{"formula": "PbFCl-type BaFCl", "xc": "r2SCAN", "cell volume [Å³]": 139.9, "number of atoms in the cell": 6}
{"formula": "trigonal Li2H", "sg": "P-3m1, no. 164", "xc": "optB86b-vdW", "cell volume (Z = 1) [Å³]": 34.92}
{"formula": "HgS", "sg": "P63mc", "xc": "PBEsol", "cell volume [Å³]": 204.3, "number of formula units Z": 4, "volume per atom [Å³]": 25.54}
{"formula": "NbMoC2", "sg": "Pmm2", "xc": "LDA", "cell volume [Å³]": 42.50, "number of atoms in the cell": 4}